DFT results

According to r²SCAN, Rh3La4Ge in Pmm2 has an elastic stiffness C11 of 94.1 GPa, an elastic stiffness C12 of 53.1 GPa, an elastic stiffness C13 of 78.1 GPa, an elastic stiffness C22 of 94.3 GPa, an elastic stiffness C23 of 72.3 GPa and an elastic stiffness C33 of 88.6 GPa.
At the HSE level, SiSn in Pmma (+2.4% biaxial strain in the (001) plane) shows a computed band gap of 0.22 eV.
At the r²SCAN level, SnAu4CuMg2 in R-3m shows an unscreened Drude ħω_p of 7.05 eV, a smallest principal Drude plasma energy ħω_p of 6.93 eV, a ħω of the lowest plasmon of 11.92 eV, a plasmonic FOM (−Re ε/Im ε) at 633 nm of 0.78, a solar absorptivity of the opaque material of 24 % and a visible transmittance T_vis at a film thickness of 10 nm of 19 %.
According to r²SCAN, AgSbTeO6 in P-31c has a Fröhlich coupling constant for electrons of 1.42, a large electron polaron binding energy of 68.7 meV and a mp* (large electron polaron) of 0.444 m_0.
According to perturbation theory (r2SCAN+U), CuCsO2 in Cmcm (temperature: 600, bands: hse06, carriers: holes, doping: 19) has a high-frequency dielectric constant used as input to AMSET of 3.7.
At the HSE06+D3 level, an ultrathin sheet of Ga2MgTe4 in R-3m (1 layer) shows a cleavage energy Ecl of 0.18 J/m^2.
At the r²SCAN level, AgPt3 in P4/mmm shows a ρλ figure of merit along the worst transport axis of 24.1 ×10⁻¹⁶ Ω m².
At the r²SCAN level, Ni5Ir2Zn in Fmm2 shows an elastic stiffness C44 of 48.8 GPa, an elastic stiffness C55 of 107 GPa and an elastic stiffness C66 of 73.5 GPa.